Computed values

When TiCrIrAl [F-43m] is calculated with r²SCAN, the E_above_hull is 38 meV atom⁻¹, the atomisation energy per atom is 5.41 eV per atom, the density of states at the Fermi energy is 0.69 per eV per atom, the unenhanced Sommerfeld coefficient γ is 6.48 mJ/(mol K²), the volumetric mass density is 9.42 g/cm3 and the formation energy with SOC is -0.684 eV per atom. When Zr$_{5}$FeSb$_{2}$ [I4/mcm, #140] is calculated with r²SCAN, the E_above_hull is 25 meV atom⁻¹, the atomisation energy per atom is 5.35 eV per atom, the density of states at the Fermi energy is 0.81 per eV per atom, the unenhanced Sommerfeld coefficient γ is 15.28 mJ/(mol K²), the volumetric mass density is 7.37 g/cm3 and the formation energy with SOC is -0.577 eV per atom. When LiCuNpO$_{4}$ [Imma, #74] is calculated with r²SCAN, the E_above_hull is 103 meV atom⁻¹, the atomisation energy per atom is 5.33 eV per atom, the density of states at the Fermi energy is 0.07 per eV per atom, the unenhanced Sommerfeld coefficient γ is 1.12 mJ/(mol K²), the volumetric mass density is 6.94 g/cm3 and the formation energy with SOC is -2.321 eV per atom. We ran r²SCAN on Ti$_{5}$NiZn$_{4}$ [P4/mmm, #123] and found that its E_above_hull is 28 meV atom⁻¹, its atomisation energy per atom is 3.66 eV per atom, its density of states at the Fermi energy is 0.69 per eV per atom, its unenhanced Sommerfeld coefficient γ is 16.2 mJ/(mol K²) and its volumetric mass density is 6.21 g/cm3. We ran r²SCAN on V$_{2}$ZnC [P6$_{3}$/mmc, #194] and found that its E_above_hull is 6 meV atom⁻¹, its atomisation energy per atom is 5.04 eV per atom, its density of states at the Fermi energy is 0.42 per eV per atom, its unenhanced Sommerfeld coefficient γ is 3.96 mJ/(mol K²) and its volumetric mass density is 6.31 g/cm3. We ran r²SCAN on LaPtGe$_{2}$ [Cmcm, #63] and found that its E_above_hull is 0.0 meV atom⁻¹, its atomisation energy per atom is 5.35 eV per atom, its density of states at the Fermi energy is 0.33 per eV per atom, its unenhanced Sommerfeld coefficient γ is 3.16 mJ/(mol K²), its volumetric mass density is 9.39 g/cm3 and its formation energy with SOC is -1.005 eV per atom. We ran r²SCAN on Ni$_{3}$Bi$_{4}$ [C2/m, #12] and found that its E_above_hull is 16 meV atom⁻¹, its atomisation energy per atom is 3.28 eV per atom, its density of states at the Fermi energy is 0.56 per eV per atom, its unenhanced Sommerfeld coefficient γ is 9.17 mJ/(mol K²), its volumetric mass density is 11.15 g/cm3 and its formation energy with SOC is 0.075 eV per atom. When Sc$_{2}$NbAlB$_{8}$ [P6/mmm, #191] is calculated with r²SCAN, the E_above_hull is 44 meV atom⁻¹, the atomisation energy per atom is 6.34 eV per atom, the density of states at the Fermi energy is 0.18 per eV per atom, the unenhanced Sommerfeld coefficient γ is 5.0 mJ/(mol K²) and the volumetric mass density is 4.38 g/cm3. When LaPt$_{3}$Si [I4mm, #107] is calculated with r²SCAN, the E_above_hull is 15 meV atom⁻¹, the atomisation energy per atom is 6.29 eV per atom, the density of states at the Fermi energy is 0.55 per eV per atom, the unenhanced Sommerfeld coefficient γ is 6.45 mJ/(mol K²), the volumetric mass density is 13.41 g/cm3 and the formation energy with SOC is -1.129 eV per atom. Measurements on LaPt3Si (P4mm) find a Sommerfeld coefficient of 9 mJ/(mol K²) (specific heat). We ran r²SCAN on La2NiPd4Ga3 [P-4m2] and found that its E_above_hull is 64 meV atom⁻¹, its atomisation energy per atom is 4.49 eV per atom, its density of states at the Fermi energy is 0.68 per eV per atom, its unenhanced Sommerfeld coefficient γ is 16.0 mJ/(mol K²) and its volumetric mass density is 8.46 g/cm3. When PbYbCuSe3 [Cmcm] is calculated with r²SCAN, the E_above_hull is 13 meV atom⁻¹, the atomisation energy per atom is 3.79 eV per atom, the density of states at the Fermi energy is 0.57 per eV per atom, the unenhanced Sommerfeld coefficient γ is 8.04 mJ/(mol K²), the volumetric mass density is 7.80 g/cm3 and the formation energy with SOC is -1.040 eV per atom. Measurements on PbYbCuSe3 (orthorhombic) find a density of 8.034 g/cm³ (calculated from X-ray cell). We ran r²SCAN on PuAsN [Cmcm, #63] and found that its E_above_hull is 70 meV atom⁻¹, its atomisation energy per atom is 4.75 eV per atom, its density of states at the Fermi energy is 0.44 per eV per atom, its unenhanced Sommerfeld coefficient γ is 3.12 mJ/(mol K²), its volumetric mass density is 10.25 g/cm3 and its formation energy with SOC is -1.157 eV per atom.